A self-trapped hole polaron in Rb2AgAs3Se6 [P21/c, monoclinic] was studied in r2SCAN+rVV10, where its energy gain of the trapped state over the delocalized state equals 0.11 eV, its level position above the VBM equals 0.27 eV and its structural distortion energy ΔE_dist equals 0.16 eV.